DFT results

When GdRu6SnC2 (Fm-3m) is calculated with r²SCAN, the formation energy is -0.06 eV per atom.

When InCl (#63) is calculated with r2SCAN+rVV10, the formation energy is -1.00 eV per atom. Measurements on InCl (P213) find a formation enthalpy of -186.2 kJ/mol (298.15 K).